First-principles data

At the r2SCAN+rVV10 level, Ca4Hf3TiO12 [I4mm] shows a V/N of 13.2 A^3/atom. At the r2SCAN + spin-orbit coupling level, electrons in the conduction band of Ag3CuIn4Te8 [P-4, tetragonal] (remark: The undoped crystal's own electrons and holes change the coefficient by 10 μV/K or more up to 10¹⁸ per cm³ at 600 K and up to 10¹⁸ at 900 K, and the second set's often at heavier doping and lower temperature too. Those values hang on the gap, and on giving electrons and holes the same relaxation time. r2SCAN usually makes a gap too narrow. HSE06 gives these bands a gap of 0.77 eV) shows a maximum PF/τ at 600 K with a Seebeck coefficient of at least 100 μV/K in magnitude of 2.3 ×10¹⁰ W/(m K² s).